{"compound": "Al₂PbBr₆", "space_group": "R3", "method": "rev-vdW-DF2", "formation energy [eV per atom]": -1.17}
{"compound": "K₂ScPuS₄", "space_group": "P2/m", "method": "r2SCAN+rVV10", "net magnetic moment [μB per atom]": 0.00}
{"compound": "Zr₂RhGe₂", "space_group": "P4/mbm", "method": "DFT (r2SCAN)", "plasma frequency [eV]": 1.99, "rms Fermi velocity [×10⁵ m/s]": 2.32, "resistivity times mean free path [×10⁻¹⁶ Ω m²]": 33.2, "lowest plasma frequency [eV]": 1.26, "highest plasma frequency [eV]": 2.95, "resistivity times mean free path along best axis [×10⁻¹⁶ Ω m²]": 15.4}
{"compound": "Sr3InAlSi2", "space_group": "Imm2", "method": "DFT (r2SCAN)", "formation energy [eV per atom]": -0.50}
{"compound": "MgW2O6", "space_group": "Pmn21", "method": "r2SCAN+U", "elastic constant (C11) [GPa]": 394, "elastic constant (C12) [GPa]": 48.7, "elastic constant (C13) [GPa]": 52.7, "elastic constant (C22) [GPa]": 221, "elastic constant (C23) [GPa]": 119, "elastic constant (C33) [GPa]": 224}
{"compound": "Mn₇Pd₉", "space_group": "I4/mmm", "method": "DFT (r2SCAN)", "formation energy [eV per atom]": -0.52}
{"compound": "Ca₂PtRhO₆", "space_group": "C2/m", "method": "hybrid DFT (HSE06)", "computed least direct gap [eV]": 1.57}
{"compound": "LaCuO₃", "space_group": "Pm-3m", "system": "external pressure of 16 GPa", "method": "DFT (LDA)", "density of states within about 0.2 eV of the Fermi level [states/eV per atom]": 0.201}
{"compound": "Cs₂NbSBr₅", "space_group": "I4mm", "method": "r2SCAN+rVV10", "field gradient Vzz (Cs) [×10²¹ V/m²]": -3.07, "field gradient's asymmetry (Cs)": 0.38, "quadrupole coupling size (Cs) [MHz]": 0.255, "highest NQR line (Cs) [MHz]": 0.054, "field gradient Vzz (Nb) [×10²¹ V/m²]": -10.3, "field gradient's asymmetry (Nb)": 0.00}
{"compound": "Pb2CmSbO6", "space_group": "C2/c", "method": "DFT (r2SCAN)", "nearest neighbours (Sb–O) [Å]": 2.00, "nearest neighbours (Cm–O) [Å]": 2.30, "nearest neighbours (Pb–O) [Å]": 2.44}
{"compound": "C16H15NO2S", "space_group": "P-1", "method": "r2SCAN+rVV10", "mean electron effective mass [electron masses]": 20.00}
{"compound": "fluorite CaF₂", "system": "pair made of a Ca vacancy and interstitial F", "method": "hybrid DFT (HSE06)", "binding energy (positive if they attract) (v_Ca(-1) + F_i(0) → v_Ca–F_i(-1)) [eV]": 1.27, "binding energy (positive if they attract) (v_Ca(-2) + F_i(0) → v_Ca–F_i(-2)) [eV]": 0.42}
{"compound": "NH4BPO4F", "space_group": "P213", "system": "electrons", "method": "HSE06 + SOC", "Seebeck coefficient at 600 K (doping 1e+18 per cm³) [μV/K]": -508, "Seebeck coefficient at 600 K (doping 1e+19 per cm³) [μV/K]": -312, "Seebeck coefficient at 600 K (doping 1e+20 per cm³) [μV/K]": -136}
{"compound": "Na₂NiSc₂O₅", "space_group": "R3m", "method": "hybrid DFT (HSE06)", "computed band gap [eV]": 3.83}
{"compound": "CuAu-I ordered InGaAs₂", "system": "substitutional Mg on the In site, optimal growth conditions for forming the defect", "method": "r2SCAN+rVV10 with HSE06 band edges", "formation energy with Fermi level at valence band top (charge 0) [eV]": 0.77, "formation energy with Fermi level at valence band top (charge -1) [eV]": 0.79}
{"compound": "CuHg₂InS₄", "space_group": "Pmn2₁", "system": "substitutional N on the S site, at (0, 0.16, 0.65) on Wyckoff site 2a, growth optimized to form this defect", "method": "r2SCAN with HSE06 band edges", "formation energy with Fermi level in mid gap [eV]": 3.69}